{"compound": "barium bismuth aluminum oxide Ba₂BiAlO₆", "space_group": "P6₃mc", "method": "r2SCAN", "D_calc [g cm⁻³]": 7.30, "decomposition energy ΔEd (compound minus competing phases) [meV atom⁻¹]": 33, "E_coh [eV atom⁻¹]": 5.14}
{"compound": "ZnNiF6", "space_group": "R-3", "method": "r2SCAN+U", "modulus of rigidity [GPa]": 36.7, "Young's modulus E [GPa]": 87.6, "negative ratio of transverse to axial strain": 0.20, "D_calc [g cm⁻³]": 4.47, "bulk modulus B [GPa]": 43.5, "universal anisotropy": 2.2}
{"compound": "4H-silicon carbide", "space_group": "P6₃mc", "system": "antisite Si on the C sublattice paired with interstitial C", "method": "HSE06", "remark": "Si_C–C_i(+2) has rearranged away from the named sites", "(2+/0) charge transition level above the VBM [eV]": 2.24, "(2+/0) charge transition level below the CBM [eV]": 0.90}
{"compound": "LaIn(AsO₄)₂", "space_group": "I4̄", "system": "300 K", "method": "r2SCAN", "κL along a [W/(m K)]": 2.2, "lattice thermal conductivity κl in the b direction [W/(m K)]": 2.2, "lattice thermal conductivity κl in the c direction [W/(m K)]": 1.3}